Simulation summary

When Cs2S2O8 (space group P21/c) is calculated with DFT (r2SCAN), the rms displacement at 298 K (O, a) is 0.190 Å, the rms displacement at 298 K (O, b) is 0.207 Å and the rms displacement at 298 K (O, c) is 0.188 Å. We ran M06 on tetragonal Sb3O4Br (space group P4/mmm, No. 123) and found that its theoretical smallest direct gap is 3.076 eV and its median energy of the optical transitions is 7.295 eV. We ran HLE16 on C12H20CoN2O12 (space group C2/m) (at 1 GPa) and found that its magnetic moment is 0.1 μB/atom. When MgZn3S4 (space group I-42m) is calculated with DFT (r2SCAN) (remark: signs depend on the cell's orientation), the ions' part of the Pockels coefficient (r63) is 0.27 pm/V and the ions' part of the Pockels coefficient (r41) is 0.23 pm/V.